DFT results

* InAlN (In fraction 0.25)/AlGaN (Al fraction 0.3125) heterojunction on GaN(0001): HSE06 with spin–orbit coupling computed band gap of In0.25Al0.75N 3.569 eV, computed band gap of Al0.3125Ga0.6875N 3.795 eV